Simulation summary

Calculations on Ti2CuAl5 (Cmmm) with rev-vdW-DF2 yield a formation energy from the elements of -0.4 eV per atom. Calculations on Cs₄Rb₂PAs (P6̄m2, hexagonal) with r2SCAN+SOC yield a formation energy from the elements of -0.4 eV per atom. With r2SCAN+D3(BJ), we obtain for SiTe₂ (silicon ditelluride) (Ibam, orthorhombic) a formation energy from the elements of -0.1 eV per atom. With r2SCAN+rVV10, we obtain for RbLaMgTe3 (Cmcm) a formation energy from the elements of -1.5 eV per atom. Calculations on Hf₆InAl (P4/mmm, tetragonal) with r2SCAN yield a formation energy from the elements of -0.2 eV per atom. With r2SCAN, we obtain for Na₂BaTiO₄ (I4̄2m, tetragonal) a formation energy from the elements of -2.7 eV per atom. With r2SCAN+rVV10, we obtain for CsTh₂As₃ (P6̄m2, hexagonal) a formation energy from the elements of -1.3 eV per atom. With SevenNet-l3i5 (machine-learned potential), we obtain for Ti₂Rh₄Ni₂B (I4/mmm, tetragonal) a formation energy from the elements of -0.6 eV per atom.